First-principles data

r2SCAN shifted to the HSE06 gap predicts that cubic Fr<sub>2</sub>NaCmF<sub>6</sub> (Fm-3m, cubic) has a refractive index at long wavelengths of 1.56, an electronic permittivity of 2.43, a refractive index at 589 nm of 1.57, a Abbe number of 80, an onset of direct absorption at 1 per μm of 7.79 eV and a computed onset above band gap of 1.63 eV. r2SCAN with spin–orbit coupling predicts that conduction electrons in monoclinic Ag<sub>2</sub>SiTe<sub>3</sub> (Cc, monoclinic) (remark: The undoped crystal's own electrons and holes change the coefficient by 10 μV/K or more up to 10¹⁹ per cm³ at 900 K, and the second set's often at heavier doping and lower temperature too. Those values hang on the gap, and on giving electrons and holes the same relaxation time. r2SCAN usually makes a gap too narrow. HSE06 gives these bands a gap of 0.94 eV) has a Seebeck coefficient at 900 K (doping 1e+18 per cm³) of -262 μV/K, a Seebeck coefficient at 900 K (doping 1e+19 per cm³) of -332 μV/K, a Seebeck coefficient at 900 K (doping 1e+20 per cm³) of -209 μV/K and a Seebeck coefficient at 900 K (doping 1e+21 per cm³) of -89 μV/K. SOGGA11 gives orthorhombic Pd<sub>3</sub>NiZr<sub>4</sub>Sb<sub>4</sub> (Fmm2, orthorhombic) (remark: doubtful: it includes the strain energy of another functional's geometry) an energy of formation of -0.50 eV per atom. r2SCAN gives cubic CuLiSe (F-43m, cubic) a mean electron mass of 0.15 electron masses. r2SCAN+rVV10 with HSE06 band edges gives Mg on Y's site in CsYCdSe3 (Cmcm) (in the growth that favours it most) a formation energy with Fermi level at valence band top (charge +1) of 0.67 eV, a formation energy with Fermi level at valence band top (charge 0) of 0.79 eV and a formation energy with Fermi level at valence band top (charge -1) of 1.62 eV. PBEsol gives LiNbO3-type zinc metatitanate (R3c, rhombohedral) an energy relative to the R-3 structure of 27.07 meV/atom. LAK predicts that tetragonal RbGeTe<sub>2</sub> (I4/mcm, tetragonal) has a computed band gap of 0.00 eV. r2SCAN predicts that the (013) surface of MnP-type palladium monosilicide (Pnma, orthorhombic) has a work function of 4.67 eV.